First-principles data

* YInTe2(0001) surface (R-3m): r2SCAN+rVV10 surface energy 0.27 J/m²